Simulation summary

At the PBE level, orthorhombic Pt₄Pd₂Si₃ (No. 38) shows a unit-cell volume of 264.4 Å³ and a number of formula units Z of 2. According to r2SCAN, trigonal TaMoC (No. 157) has a unit-cell volume of 117.6 Å³ and a number of formula units Z of 3. According to r2SCAN+D3(BJ), tetragonal MgSnO₂ (No. 99) has a unit-cell volume (Z = 3) of 203.9 Å³. According to PET-MAD-S 1.6 (machine-learned potential), orthorhombic WMo (No. 47) has a unit-cell volume of 127.1 Å³ and a number of atoms in the cell of 8. According to r2SCAN-L, cubic Cd₃In (No. 221) has a unit-cell volume of 92.85 Å³ and a number of formula units Z of 1. According to r2SCAN+D3(BJ), orthorhombic AlB₃P₄ (No. 44) has a unit-cell volume (32 atoms) of 530.0 Å³ and a volume per atom of 16.56 Å³. At the r2SCAN level, tetragonal BP (No. 136) shows a unit-cell volume (Z = 4) of 98.53 Å³. At the PBE level, trigonal Ba₃CdTa₂O₉ (No. 164) shows a unit-cell volume (15 atoms) of 224.5 Å³. At the rVV10 level, monoclinic TaNbCSe₂ (No. 12) shows a unit-cell volume of 358.6 Å³, a number of formula units Z of 4 and a volume per atom of 17.93 Å³. At the HSE06 level, tetragonal TiNb₂In (No. 131) shows a unit-cell volume of 145.9 Å³ and a number of atoms in the cell of 8. At the r2SCAN level, monoclinic PbHgSeTe (No. 10) shows a unit-cell volume (8 atoms) of 235.0 Å³. At the PET-OMAD-S (machine-learned potential) level, SiGeO4 (C2221) shows a unit-cell volume of 349.7 Å³ and a number of atoms in the cell of 24. According to PBE, Sr2ZrNbO6 (I4/m) has a unit-cell volume (20 atoms) of 275.3 Å³. At the r2SCAN level, tetragonal Na₂₁Ba₅B₂₄ (No. 123) shows a unit-cell volume (Z = 1) of 1156 Å³. At the vdW-DF level, orthorhombic HfSiO₄ (No. 65) shows a unit-cell volume of 127.6 Å³, a number of formula units Z of 2 and a volume per atom of 10.63 Å³. At the LDA level, chalcopyrite ZnGeAs2 (I-42d) shows a unit-cell volume (16 atoms) of 354.0 Å³. According to MACE-MPA-0 (machine-learned potential), hexagonal Rh₂Cu₃Al₃ (No. 187) has a unit-cell volume (8 atoms) of 117.1 Å³ and a volume per atom of 14.63 Å³. According to LDA, 3R-MoSe₂ has a unit-cell volume (hexagonal axes) of 176.9 Å³, a number of formula units Z of 3 and a volume per atom of 19.65 Å³. At the MS2 level, tetragonal LaAuSb₂ (No. 129) shows a unit-cell volume of 204.4 Å³ and a number of atoms in the cell of 8. According to vdW-DF, tetragonal AuLi₂S₂ (No. 139) has a unit-cell volume of 199.8 Å³, a number of atoms in the cell of 10 and a volume per atom of 19.98 Å³. At the PET-OMAD-S (machine-learned potential) level, α-CsCl (Pm-3m) shows a unit-cell volume of 67.09 Å³ and a number of atoms in the cell of 2. According to PBEsol, Mg5CdGa2 (Amm2) has a unit-cell volume of 323.1 Å³ and a number of formula units Z of 2. According to MACE-MPA-0 (machine-learned potential), rhombohedral CuTaO₃ (No. 167) has a unit-cell volume (hexagonal axes, Z = 6) of 341.4 Å³. At the PBEsol level, cubic Cs₂NaCdF₆ (No. 225) shows a unit-cell volume (40 atoms) of 705.4 Å³ and a volume per atom of 17.63 Å³. According to r2SCAN, orthorhombic CaMg₃O₄ (No. 44) has a unit-cell volume of 197.9 Å³ and a number of formula units Z of 2. At the PET-OMat-S (machine-learned potential) level, orthorhombic Ag₃AsSe₄ (No. 31) shows a unit-cell volume (Z = 2) of 427.8 Å³. At the r2SCAN level, cubic Co₂AlSi (No. 225) shows a unit-cell volume of 172.8 Å³ and a number of atoms in the cell of 16. According to PET-OMat-S (machine-learned potential), hexagonal MgAg₂ (No. 194) has a unit-cell volume of 237.2 Å³, a number of formula units Z of 4 and a volume per atom of 19.76 Å³. According to PBE+D3(BJ), trigonal Sn₄S₅Se₃ (No. 156) has a unit-cell volume (12 atoms) of 284.9 Å³. According to PET-OMat-S (machine-learned potential), Sn7Ge4Pb (P3m1) has a unit-cell volume of 394.0 Å³ and a number of atoms in the cell of 12. At the r2SCAN+rVV10 level, tetragonal Ge₂SiP₄ (No. 82) shows a unit-cell volume (Z = 2) of 277.3 Å³. According to SevenNet-l3i5 (machine-learned potential), tetragonal CaNb₂O₆ (No. 123) has a unit-cell volume of 126.1 Å³ and a number of formula units Z of 1.